Simulation summary

Y3In3TiS8 in R-3m was studied in r2SCAN+rVV10, where its √⟨u_c²⟩ of S at 298 K equals 0.107 Å and its u_rms of S perpendicular to c at 298 K equals 0.095 Å. Within r2SCAN+SOC, Pt₃Cu₄ in R3, #146 is found to have a density of states N(E) averaged over approximately E_F ± 0.4 eV of 0.622 states/eV per atom. HoAgSn in P6₃mc, #186 was studied in r2SCAN + SOC (remark: The undoped crystal's own electrons and holes change the coefficient by 10 μV/K or more up to 10²⁰ per cm³ at 300 K, up to 10²⁰ at 600 K and up to 10²¹ at 900 K, and the second set's often at heavier doping and lower temperature too. Those values, of which some even have their sign reversed, hang on the overlap, and on giving electrons and holes the same relaxation time. r2SCAN can close a real gap. In the DFT code and without spin-orbit coupling, HSE06 gives these bands no gap), where its intrinsic σ/τ along the a axis at 300 K equals 97 ×10¹⁸ per Ω m s, its intrinsic σ/τ along the a axis at 600 K equals 96 ×10¹⁸ per Ω m s, its intrinsic σ/τ along the a axis at 900 K equals 96 ×10¹⁸ per Ω m s, its relaxation-time-normalized electrical conductivity of the undoped crystal parallel to the c axis at 300 K equals 37 ×10¹⁸ per Ω m s, its relaxation-time-normalized electrical conductivity of the undoped crystal parallel to the c axis at 600 K equals 38 ×10¹⁸ per Ω m s and its relaxation-time-normalized electrical conductivity of the undoped crystal parallel to the c axis at 900 K equals 40 ×10¹⁸ per Ω m s. Within r2SCAN+rVV10 shifted to the HSE06 gap, SrTeSe₂ in P1, #1 is found to have a refractive index for 589 nm light polarised at an angle of 34° to the a-axis of 2.06, a principal refractive index at 589 nm (axis inclined 45° to c) of 3.20 and a n(589 nm) at 34° from the b axis of 4.19. Zr5ZnSb2 in I4/mcm was studied in r²SCAN, where its spectral width of the hyperbolic regime equals 0.00 eV and its average interband contribution to Im(ε) in the 800–2500 nm range equals 40. AmCl₅ in P1̄, #2 was studied in r2SCAN+rVV10, where its americium site moment equals 5.79 Bohr magnetons. The (0 1 0) surface of AgCdAlTe₃ in Cm, #8 (AgCdAlTe₃ termination above AgCdAlTe₃) was studied in r2SCAN+rVV10, where its direction-averaged surface stress (tensile positive) equals 0.5 N/m. Mg30CdZnO32 in P4/mmm was studied in r²SCAN, where its avg. Bader vol. (Mg) equals 4.5 Å³, its avg. Bader vol. (Cd) equals 12.3 Å³, its avg. Bader vol. (Zn) equals 8.5 Å³ and its avg. Bader vol. (O) equals 14.0 Å³. Within r2SCAN+rVV10, Fr₂CrSe₂ in Ibam, #72 is found to have a calculated minimum direct band gap of 0.82 eV and a calculated energy gap including spin-orbit interaction of 0.76 eV. Within r2SCAN+rVV10 with HSE06 band edges, C_P in Rb₂Zn₂AsP in P6̄m2, #187 (growth conditions most conducive to defect formation) (remark: further charges may be stable) is found to have an E_f(q = 0, E_F = E_VBM) of 3.64 eV and an E_f(q = -1, E_F = E_VBM) of 3.74 eV. HfV₂WO₁₀ in P4, #75 was studied in mTASK, where its reflectivity at 589 nm equals 15.90 %, its n(589 nm) equals 2.326, its 589 nm extinction coefficient equals 0.015, its n(193 nm) equals 1.613 and its 193 nm extinction coefficient equals 1.232. Ba₃Sr₇Ca₂ in Cmmm, #65 was studied in r²SCAN, where its magnetisation μ_0M equals 0.022 T and its spin polarization of the density of states at the Fermi level equals 15 %. Conduction electrons in ReTeS in F4̄3m, #216 was studied in HSE06 + SOC, where its thermoelectric power (TEP) at 600 K with doping of 1e+18 per cubic centimetre equals -17 μV K⁻¹, its thermoelectric power (TEP) at 600 K with doping of 1e+19 per cubic centimetre equals -386 μV K⁻¹, its thermoelectric power (TEP) at 600 K with doping of 1e+20 per cubic centimetre equals -229 μV K⁻¹ and its thermoelectric power (TEP) at 600 K with doping of 1e+21 per cubic centimetre equals -103 μV K⁻¹. Within r2SCAN+rVV10, glassy GeAsSe (atomic ratio Ge:As:Se = 25:45:30) (remark: a learned potential made the glass; this method failed its lab check; its conductivities tend to be low) is found to have a diffuson thermal conductivity (Allen-Feldman) at 300 K of 0.184 W/m-K and a thermal diffusivity D at T = 300 K of 0.125 mm²/s. Within HSE06, Mg(N₃)₂·6H₂O in Fmmm, #69 is found to have a calculated energy gap of 6.01 eV. Within PBEsol, NiSi₂ in Fm3̄m, #225 ((110) biaxial strain, ε_∥ = +2.25%, ε_⊥ = 0) (remark: without LO-TO splitting) is found to have a maximum zone-center phonon frequency (no LO-TO splitting) of 314 cm⁻¹. The (011̄2) surface of LuYO₂F₂ in R3m, #160 was studied in r²SCAN, where its γ_surf equals 0.87 J m-2. InCrSbF6 in P1 was studied in r2SCAN+U+rVV10, where its elastic constant C44 equals 12.5 GPa, its elastic constant C55 equals 11.8 GPa, its elastic constant C66 equals 9.0 GPa, its elastic constant C14 equals -2.1 GPa, its elastic constant C15 equals 0.2 GPa and its elastic constant C16 equals -0.2 GPa. CuPbAsO₄ in P1̄, #2 was studied in r²SCAN, where its V/N equals 15.3 Å³ per atom. Within r2SCAN+rVV10, tetragonal Ta₄N₅(001)/bcc Mo(100) is found to have a work of interfacial separation of 5.52 J m-2, a shortest interatomic distance across the interface of 2.04 Å and a ΔΦ (Ta₄N₅ relative to Mo) of -1.03 eV. The (100) surface of La6Mg5Ga in Cmmm (ending in La6Mg5Ga over La6Mg5Ga) was studied in r²SCAN, where its γ_surf equals 0.83 J m-2. Within WC, PtAu in Cmmm, #65 is found to have a calculated energy gap of 0.00 eV. In the lab, Au0.5Pt0.5 (alloy) shows a band gap of 0 eV (metallic, no gap). Within r2SCAN+rVV10, Sn6As2Te3Se in C2/m is found to have an occupied As 4p band center relative to the Fermi level of -3.12 eV, a number of electrons in occupied 5s states per Te atom of 1.8, an occupied Te 5s band center relative to the Fermi level of -11.44 eV, a number of electrons in occupied 5p states per Te atom of 4.3, an occupied Te 5p band center relative to the Fermi level of -3.00 eV and a number of electrons in occupied 4p states per Se atom of 4.5. Within r2SCAN+U, InCrMo₂O₈ in P3̄m1, #164 is found to have a Mo–O nearest-neighbor distance of 1.72 Å, a Cr–O nearest-neighbor distance of 1.96 Å and an In–O nearest-neighbor distance of 2.90 Å. YZrPt in Pnma, #62 was studied in r²SCAN, where its average Bader charge of Y equals 1.59 e, its average Bader charge of Zr equals 1.38 e and its average Bader charge of Pt equals -2.98 e. Within r²SCAN, Zn₃Al₅ in R3̄m, #166 is found to have a V/N of 15.5 Å³ per atom. Hf₅BN₄ in I4/m, #87 (at 6 GPa) was studied in PET-OMAD-S (machine-learned potential), where its lowest optical-branch frequency at the BZ center (negative for an imaginary mode) equals 135.4 cm⁻¹. Ta6MnSn2 in P-62m was studied in r²SCAN, where its interband ε_2 at 3 eV equals 18 and its interband ε_2 at 5 eV equals 13. Within r2SCAN+U, Ni₅SiO₇ in C2/m, #12 is found to have a density of 5.86 g cm⁻³ and a signed distance to the hull of all other phases (positive above) of 37 meV atom⁻¹. Within r²SCAN, LuNi₅Sn in Pnma, #62 is found to have a Lu 5d projected DOS at the Fermi level (states/eV per Lu atom) of 0.31, a Lu 4f projected DOS at the Fermi level (states/eV per Lu atom) of 0.003, a Ni 3d projected DOS at the Fermi level (states/eV per Ni atom) of 0.89, a Sn 5s projected DOS at the Fermi level (states/eV per Sn atom) of 0.049 and a Sn 5p projected DOS at the Fermi level (states/eV per Sn atom) of 0.38. Ag₅PdF₈ in I4̄, #82 was studied in r²SCAN, where its K/G equals 7.37, its longitudinal sound velocity equals 3.34 km s⁻¹, its S-wave velocity V_S equals 1.13 km s⁻¹, its v_m equals 1.29 km s⁻¹, its Debye temp. equals 162 K and its minimum lattice thermal conductivity equals 0.55 W/m-K. Sc₃Zn₂Si₃ in Cmcm, #63 was studied in r²SCAN, where its V/N equals 16.9 Å³ per atom.